## defect chalcopyrite ZnGa$_2$Te$_4$
DFT-HSE06 results
calculated bandgap: 1.8 eV
observed: band gap = 1.35 eV (defect chalcopyrite, 298 K, structure uncertain)

## ZnH$_4$C$_4$O$_4$ in C2
DFT-HSE06 results
calculated bandgap: 6.9 eV